## monoclinic Sc3Se2S2 [C2/m, no. 12]
r²SCAN results
incompressibility: 63 GPa

## trigonal Mg3Ag4In2Ga2 [P-3m1, no. 164]
r²SCAN results
incompressibility: 64 GPa

## trigonal ScGa4AlN6 [P3m1, no. 156]
GGA-PBEsol results
incompressibility: 180 GPa

## tetragonal AlRu2B2 [P4/mbm, no. 127]
MACE-MPA-0 (machine-learned potential) results
remark: doubtful: it relaxed to a cell whose proportions differ from the given one's by over 8%
incompressibility: 348 GPa

## cubic CoNiIrGa [F-43m, no. 216]
r²SCAN results
incompressibility: 212 GPa

## monoclinic Fe2Ni8Ge [C2/m, no. 12]
r²SCAN results
incompressibility: 202 GPa

## ErSeI [Pmmn]
r²SCAN+rVV10 results
incompressibility: 22 GPa

## 3C-silicon carbide
BEEF-vdW results
incompressibility: 212 GPa
measured: bulk modulus = 225 GPa (β (3C), 298 K, from elastic constants)

## BaPd2InGe [P4/nmm]
r²SCAN results
incompressibility: 76 GPa

## HfTiSi4C6 [Cm]
PET-MAD-S 1.6 (machine-learned potential) results
incompressibility: 194 GPa

## tetragonal ScGeTaO6 [P42nm, no. 102]
r²SCAN results
incompressibility: 225 GPa

## LuAgO [P4/nmm]
SevenNet-l3i5 (machine-learned potential) results
incompressibility: 84 GPa

## monoclinic lithium tetrafluoroaurate [C2/c, no. 15]
r²SCAN results
incompressibility: 31 GPa

## tetragonal BeMgSe2 [P-4m2, no. 115]
GGA-PBEsol results
incompressibility: 61 GPa

## monoclinic Sb2Po3 [C2/m, no. 12]
r²SCAN+D4 results
incompressibility: 27 GPa

## tetragonal KSrSb [P4/nmm, no. 129]
PET-OMat-S (machine-learned potential) results
incompressibility: 15 GPa

## tetragonal CoNi2Ga3 [P4/mmm, no. 123]
AM05 results
incompressibility: 185 GPa

## monoclinic La2PdScO6 [C2/m, no. 12]
r²SCAN results
incompressibility: 153 GPa

## orthorhombic MnCr2SbO8 [Cmmm, no. 65]
r²SCAN+U results
incompressibility: 230 GPa

## tetragonal AgIn3Ga2S4Se4 [P-4, no. 81]
PET-OMat-S (machine-learned potential) results
incompressibility: 30 GPa

## ZrTi3Ge2 [I4mm]
r²SCAN results
incompressibility: 130 GPa

## tetragonal AlVMoO6 [P42nm, no. 102]
r²SCAN+U results
incompressibility: 251 GPa

## K4Ca2Cd2BiSb3 [Fmm2]
GGA-PBEsol results
incompressibility: 22 GPa

## hexagonal Mo4Al3 [P6/mmm, no. 191]
GGA-PBEsol results
incompressibility: 206 GPa

## monoclinic CaLaCoNbO6 [Pc, no. 7]
r²SCAN+U results
incompressibility: 158 GPa

## monoclinic Ca2ZnSbAs [P21/m, no. 11]
r²SCAN+rVV10 results
incompressibility: 37 GPa

## K3RhCl6 [P21/c]
r²SCAN+rVV10 results
incompressibility: 24 GPa

## trigonal Fe2Al [P-3m1, no. 164]
GGA-PBEsol results
incompressibility: 169 GPa

## rhombohedral CaGe(SO4)3 [R3c, no. 161]
r²SCAN results
incompressibility: 71 GPa

## cubic Nb4Ni8Zn3Al [Pm-3m, no. 221]
r²SCAN results
incompressibility: 197 GPa

## LaIrSn2 [Cmcm]
r²SCAN results
incompressibility: 94 GPa

## La2ScTiS6 [P21/c]
r²SCAN results
incompressibility: 81 GPa